When BO₉Sm₃W (space group P6₃) (temperature: 600 K) is calculated with r2SCAN meta-GGA, the lattice contribution to the thermal conductivity along a within one grain of size 100 nm is 1.5 W/mK, the κL along b in a single 100 nm grain is 1.5 W/mK and the c-axis κph within one 100 nm crystallite is 1.7 W/mK.
We ran r2SCAN meta-GGA on FO₃VZn (space group P2₁/m) (temperature: 300 K) and found that its lattice contribution to the thermal conductivity along a within one grain of size 100 nm is 1.8 W/mK, its κL along b in a single 100 nm grain is 2.7 W/mK and its c-axis κph within one 100 nm crystallite is 2.2 W/mK.
When GeI₆K₂O₁₈ (space group R3̄) (temperature: 600 K) is calculated with r2SCAN meta-GGA, the lattice contribution to the thermal conductivity along a within one grain of size 100 nm is 1.1 W/mK, the κL along b in a single 100 nm grain is 1.1 W/mK and the c-axis κph within one 100 nm crystallite is 0.92 W/mK.
When α-CaO₈P₂Zn₂ (temperature: 300 K) is calculated with r2SCAN meta-GGA, the lattice contribution to the thermal conductivity along a within one grain of size 100 nm is 1.9 W/mK, the κL along b in a single 100 nm grain is 1.6 W/mK and the c-axis κph within one 100 nm crystallite is 1.7 W/mK.
When Cu₂SSe₃SnZn (space group P1) (temperature: 300 K) is calculated with r2SCAN meta-GGA, the lattice contribution to the thermal conductivity along a within one grain of size 100 nm is 2.5 W/mK, the κL along b in a single 100 nm grain is 2.6 W/mK and the c-axis κph within one 100 nm crystallite is 2.7 W/mK.
We ran r2SCAN meta-GGA on O₁₂TeY₆ (space group R3̄) (temperature: 600 K) and found that its lattice contribution to the thermal conductivity along a within one grain of size 100 nm is 2.5 W/mK, its κL along b in a single 100 nm grain is 2.5 W/mK and its c-axis κph within one 100 nm crystallite is 3.0 W/mK.
When Cu₂MoSe₄ (space group P4̄2m) (temperature: 300 K) is calculated with r2SCAN+rVV10, the lattice contribution to the thermal conductivity along a within one grain of size 100 nm is 4.4 W/mK, the κL along b in a single 100 nm grain is 4.4 W/mK and the c-axis κph within one 100 nm crystallite is 0.71 W/mK.
We ran r2SCAN meta-GGA on BaHgO2 (space group R-3m) (at 600 K) and found that its lattice contribution to the thermal conductivity along a within one grain of size 100 nm is 1.9 W/mK, its κL along b in a single 100 nm grain is 1.9 W/mK and its c-axis κph within one 100 nm crystallite is 3.3 W/mK.
When Mg₂S₃Sr (space group P3̄m1) (temperature: 600 K) is calculated with r2SCAN meta-GGA, the lattice contribution to the thermal conductivity along a within one grain of size 100 nm is 1.8 W/mK, the κL along b in a single 100 nm grain is 1.8 W/mK and the c-axis κph within one 100 nm crystallite is 1.3 W/mK.
When CrF₄Na₂ (space group P2₁/c) (temperature: 300 K) is calculated with r2SCAN+U, the lattice contribution to the thermal conductivity along a within one grain of size 100 nm is 1.9 W/mK, the κL along b in a single 100 nm grain is 1.6 W/mK and the c-axis κph within one 100 nm crystallite is 1.7 W/mK.
We ran r2SCAN+rVV10 on GeSi2Se6 (space group C2/c) (at 300 K) and found that its lattice contribution to the thermal conductivity along a within one grain of size 100 nm is 1.5 W/mK, its κL along b in a single 100 nm grain is 1.2 W/mK and its c-axis κph within one 100 nm crystallite is 1.2 W/mK.
When SbOF3 (space group P212121) (at 300 K) is calculated with r2SCAN meta-GGA, the lattice contribution to the thermal conductivity along a within one grain of size 100 nm is 1.4 W/mK, the κL along b in a single 100 nm grain is 1.4 W/mK and the c-axis κph within one 100 nm crystallite is 1.6 W/mK.
We ran r2SCAN meta-GGA on LuOPZn (space group R3̄m) (temperature: 300 K) and found that its lattice contribution to the thermal conductivity along a within one grain of size 100 nm is 4.8 W/mK, its κL along b in a single 100 nm grain is 4.8 W/mK and its c-axis κph within one 100 nm crystallite is 2.2 W/mK.
We ran r2SCAN meta-GGA on barium tetragermanate-type BaO₉Si₄ (space group P321) (temperature: 600 K) and found that its lattice contribution to the thermal conductivity along a within one grain of size 100 nm is 2.0 W/mK, its κL along b in a single 100 nm grain is 2.0 W/mK and its c-axis κph within one 100 nm crystallite is 5.6 W/mK.
When 2H delafossite CuFeO₂ (temperature: 600 K) is calculated with r2SCAN+U, the lattice contribution to the thermal conductivity along a within one grain of size 100 nm is 4.9 W/mK, the κL along b in a single 100 nm grain is 4.9 W/mK and the c-axis κph within one 100 nm crystallite is 9.4 W/mK.
When MgNiGeO4 (space group Imma) (at 300 K) is calculated with r2SCAN+U, the lattice contribution to the thermal conductivity along a within one grain of size 100 nm is 13 W/mK, the κL along b in a single 100 nm grain is 16 W/mK and the c-axis κph within one 100 nm crystallite is 13 W/mK.
We ran r2SCAN meta-GGA on double perovskite Ca₂O₆OsSc (temperature: 300 K) and found that its lattice contribution to the thermal conductivity along a within one grain of size 100 nm is 4.3 W/mK, its κL along b in a single 100 nm grain is 4.4 W/mK and its c-axis κph within one 100 nm crystallite is 4.6 W/mK.
We ran r2SCAN+U on MgMn₃O₇ (space group R3̄) (temperature: 600 K) and found that its lattice contribution to the thermal conductivity along a within one grain of size 100 nm is 13 W/mK, its κL along b in a single 100 nm grain is 13 W/mK and its c-axis κph within one 100 nm crystallite is 2.7 W/mK.
We ran r2SCAN+rVV10 on NiPS₃ (space group R3̄) (temperature: 600 K) and found that its lattice contribution to the thermal conductivity along a within one grain of size 100 nm is 4.4 W/mK, its κL along b in a single 100 nm grain is 4.4 W/mK and its c-axis κph within one 100 nm crystallite is 0.60 W/mK.
When ordered Hf₀.₈₇₅Zr₀.₁₂₅O₂ (space group P1̄) (temperature: 600 K) is calculated with r2SCAN meta-GGA, the lattice contribution to the thermal conductivity along a within one grain of size 100 nm is 4.1 W/mK, the κL along b in a single 100 nm grain is 4.2 W/mK and the c-axis κph within one 100 nm crystallite is 3.9 W/mK.
We ran r2SCAN meta-GGA on LiNdTiO4 (space group P4/nmm) (at 600 K) and found that its lattice contribution to the thermal conductivity along a within one grain of size 100 nm is 3.2 W/mK, its κL along b in a single 100 nm grain is 3.2 W/mK and its c-axis κph within one 100 nm crystallite is 2.2 W/mK.
When CrMg₂N₃ (space group Cmc2₁) (temperature: 600 K) is calculated with r2SCAN meta-GGA, the lattice contribution to the thermal conductivity along a within one grain of size 100 nm is 7.2 W/mK, the κL along b in a single 100 nm grain is 7.9 W/mK and the c-axis κph within one 100 nm crystallite is 9.7 W/mK.
When BrSSb (space group Pnma) (temperature: 300 K) is calculated with r2SCAN+rVV10, the lattice contribution to the thermal conductivity along a within one grain of size 100 nm is 0.43 W/mK, the κL along b in a single 100 nm grain is 2.5 W/mK and the c-axis κph within one 100 nm crystallite is 0.51 W/mK.
When Li₂O₇W₂ (space group P1̄) (temperature: 300 K) is calculated with r2SCAN meta-GGA, the lattice contribution to the thermal conductivity along a within one grain of size 100 nm is 4.0 W/mK, the κL along b in a single 100 nm grain is 1.9 W/mK and the c-axis κph within one 100 nm crystallite is 2.6 W/mK.